Calculated properties

1. Bi2 Cu4 S5 in R-3m: r²SCAN total DOS at the Fermi energy calculated with SOC 0.41 per eV per atom
2. Cu1 Ge1 In2 O6 in P1: r2SCAN shifted to the HSE06 gap zero-frequency electronic refractive index 2.02, high-frequency dielectric constant ε<sub>∞</sub> 4.09, RI at 589 nm 2.08, zero-frequency electronic birefringence Δn(0) 0.101, birefringence at a wavelength of 589 nm 0.115, Abbe number 19
3. Ba2 Cu1 Ir1 in R3m, 0.5 GPa: GGA-PBEsol average DOS within approximately ±0.2 eV of the Fermi level 0.441 states/eV per atom
4. O6 Sb1 Sr2 Zn1 in I4/m: r²SCAN net magnetization 0.092 T, P(E<sub>F</sub>) -94 %
5. Pt2 Rh1 Ti5 in P-4m2: r²SCAN total DOS at the Fermi energy calculated with SOC 0.66 per eV per atom, atomization energy per atom with SOC 5.67 eV/atom
6. WMo2S6 in P-6m2: r²SCAN refractive index n<sub>⊥</sub> for polarisation normal to c 3.709, refractive index for polarisation parallel to the c-axis 2.225
7. Mo3 Nb5 in P4/mmm, 1.5 GPa: HSE12s theoretical band gap 0.00 eV
8. ordered ZrS<sub>1.5</sub>Se<sub>0.5</sub>, two-dimensional crystal: r2SCAN-L VBM depth below vacuum 6.26 eV
9. Au12 Ca2 Pd5 in R-3m: r²SCAN Ca-3d N(E<sub>F</sub>) per eV per Ca atom 0.14, Pd-4d N(E<sub>F</sub>) per eV per Pd atom 0.38, Au-5d N(E<sub>F</sub>) per eV per Au atom 0.077
10. Rh5 Ru1 Ta4 in P-1: r²SCAN reflectance at 450 nm 56 %, reflectance at 550 nm 57 %, reflectance at 633 nm 57 %, reflectance at 650 nm 57 %
11. C3 V1 Zr2 in P4/mmm: OFR2 (remark: doubtful: it includes the strain energy of another functional's geometry) heat of formation -0.74 eV/atom
12. Ta6NiSn2 in P-62m: r²SCAN shear modulus G 71.8 GPa, Young's modulus 191 GPa, Poisson ratio (ν) 0.33, mass density 14.1 g/cm^3, modulus of hydrostatic compression 185 GPa, universal anisotropy factor A<sub>U</sub> 0.04
13. Cr3 Rh5 in Amm2: r²SCAN volume per atom 13.5 Å^3/atom
14. Eu1 Te6 Th1 in Amm2: r2SCAN+rVV10 abs(m<sub>spin</sub>) on Eu (SOC) 6.66 Bohr magnetons, net spin magnetic moment including spin–orbit interaction 6.53 μB per formula unit
15. Br6 Cd1 In1 Rb1 in P312: r²SCAN C44 6.23 GPa, Poisson's ratio from the Hill-averaged bulk and shear moduli 0.324, polycrystalline longitudinal sound velocity 2.357 km/s, transverse sound velocity v<sub>t</sub> of the polycrystalline aggregate 1.203 km/s, elastic-constant Debye temperature T<sub>D</sub> 120.6 K
16. C<sub>10</sub>H<sub>12</sub>Br<sub>2</sub>O<sub>4</sub> in P2<sub>1</sub>/c: HSE06 theoretical band gap 3.54 eV
17. La2MgPtO6 in P21/c: HSE06 theoretical E<sub>g</sub> (direct) 3.90 eV, theoretical E<sub>gap</sub> with SO coupling 3.82 eV, theoretical E<sub>g</sub>^dir (with SOC) 3.82 eV
18. Co1 Fe1 Ni2 Pt2 in P-6m2, 6 GPa: SevenNet-l3i5 (machine-learned potential) volume per atom 12.4 Å^3/atom
19. Ag1 F2 Na1 in P6<sub>3</sub>/mmc: derived from G0W0 from HSE06 G0W0 correction to the HSE06 band gap 1.84 eV
20. Ba1 Cu2 Se1 Te3 Ti1 in P1: r²SCAN hole eff. mass (directional harmonic avg.) 0.443 m_e
21. Al1 Co2 Sn1 in Cmcm: GGA-PBEsol net magnetization 0.30 μB/atom
22. CuGa<sub>0.5</sub>Fe<sub>0.5</sub>S<sub>2</sub> in I-42d, randomly mixed alloy: r²SCAN heat of formation -0.62 eV/atom
23. C2 Co1 Y1 in Cmcm: r²SCAN ħω_p (intraband, unscreened) 1.93 eV, minimum unscreened plasma energy over polarizations 1.36 eV, lowest plasmon excitation energy 14.87 eV, α<sub>s</sub> (opaque sample) 52 %, daylight transmission at 10 nm thickness 28 %, hyperbolic spectral bandwidth Δ(ħω) 0.00 eV
24. Al2 Nb3 Ti3 in Pmmm: r²SCAN ħω_p (intraband, unscreened) 3.37 eV, minimum unscreened plasma energy over polarizations 2.50 eV, lowest plasmon excitation energy 17.86 eV, α<sub>s</sub> (opaque sample) 39 %, daylight transmission at 10 nm thickness 17 %, hyperbolic spectral bandwidth Δ(ħω) 0.00 eV
25. CsNiCl3-type CsCdBr<sub>3</sub>, interstitial cesium: r2SCAN+rVV10 with HSE06 band edges (remark: further charges may be stable) ZPL (h⁺ capture at q = 0) 2.92 eV, relaxation energy for hole capture in charge state 0 1.20 eV, mean phonon energy ħω for hole capture at q = 0 14 meV, Huang–Rhys factor (lower bound) for hole capture in the 0 charge state 87.7, classical hole capture barrier (q = 0) 0.62 eV, peak emission energy E<sub>em</sub> for hole capture at charge 0 (if radiative) 1.72 eV
26. Pmc21 InGaN2(100) [wurtzite (11-20)] on F-43m SiGe(110): r2SCAN+rVV10 interfacial work of separation 2.19 J/m^2, shortest interatomic distance across the interface 1.72 Å, potential step due to the interface dipole -0.84 eV
27. Pd1 Sn1 Ti1 in P6<sub>3</sub>/mmc: r²SCAN plasma frequency ω<sub>p</sub> 2.93 eV, rms electron group velocity at E<sub>F</sub> 3.19 ×10⁵ m/s, bulk resistivity × electron mean free path 20.1 ×10⁻¹⁶ Ω m², minimum plasma frequency 2.57 eV, highest plasma frequency ω<sub>p</sub> in any direction 3.54 eV, ρ<sub>0λ</sub> along the best axis 15.1 ×10⁻¹⁶ Ω m²
28. Al2 Ba1 N4 O4 Si3 in Cmc2<sub>1</sub>, holes: HSE06 + spin-orbit coupling (S²σ/τ)_max at T = 300 K 10 ×10¹⁰ W/(m K² s), (S²σ/τ)_max at T = 600 K 16 ×10¹⁰ W/(m K² s), (S²σ/τ)_max at T = 900 K 18 ×10¹⁰ W/(m K² s)
29. liebenbergite (Ni<sub>2</sub>SiO<sub>4</sub>), calculated at 600 K: r2SCAN+U frequency below which phonons contribute 50% of κ<sub>L</sub> 80 cm-1, frequency below which phonons contribute 90% of κ<sub>L</sub> 182 cm-1
30. MnPd<sub>0.5</sub>Ni<sub>0.5</sub> in P4/mmm, randomly mixed alloy: r²SCAN mixing energy 48.3 meV per atom, ΔH<sub>mix</sub>/[x(1 − x)] 0.386 eV per shared site, net magnetic spin moment μ<sub>spin</sub> 0.00 μB/atom, mass density 8.55 g/cm^3, excess volume relative to Vegard's law -1.8 %
31. Ag2 Mo3 O12 Se1 in P2<sub>1</sub>/c: r²SCAN conduction-band effective mass 4.40 m_e
32. B3 Co10 Mn1 in Fm-3m: r²SCAN mass density 8.06 g/cm^3, E<sub>compound</sub> − E<sub>competing</sub> phases 78 meV per atom, cohesive energy 5.02 eV/atom, total DOS at the Fermi energy 0.88 per eV per atom